First-principles data

trigonal SnSb₄Se₄ in P3̄m1 was studied in optB86b-vdW, where its total moment μ_tot equals 0.00 μB per formula unit.

rhombohedral LaAu₃O₃ in R3̄c was studied in r2SCAN, where its total spin moment per formula unit equals 0.00 μB.

triclinic CsLuSn₂Se₆ in P1 was studied in HSEsol, where its total magnetic moment equals 0.00 μB/formula unit.

rhombohedral Fe₃RhSi₄ in R3 was studied in MN15-L, where its magnetic moment equals 4.07 μB/formula unit.

cubic Ho₅Zr₃Ir₂Al₂ in F4̄3m was studied in r2SCAN (remark: 4f moments left out), where its total magnetic moment per formula unit equals 2.89 μB.

Within r2SCAN+rVV10, Bi3O2Se3 in I4/mmm is found to have a net moment per formula unit of 0.00 μB.

Within r2SCAN, hexagonal TiTa₂WN₄ in P6̄m2 (remark: the magnetic order is undecided) is found to have a total magnetic moment per formula unit of 0.00 μB.

cubic Co₃O₄ was studied in r2SCAN+D3 (remark: D3 may have made this false; in its own antiferromagnetic order), where its net magnetic moment equals 0.00 μB per formula unit.

orthorhombic Rb₂₀Ge₅O₄ in I222 was studied in r2SCAN, where its net moment per formula unit equals 1.35 μB.

Within r2SCAN, DyPd7Au4 in P-1 (remark: 4f moments left out) is found to have a magnetic moment of 0.00 μB per formula unit.

Within PBEsol, orthorhombic Fe₂Ir in Cmcm (remark: not the ground state) is found to have a total spin moment of 0.00 μB/formula unit.

KLa2VO5 in I4/mcm was studied in PBE, where its total magnetic moment equals 0.00 μB per formula unit.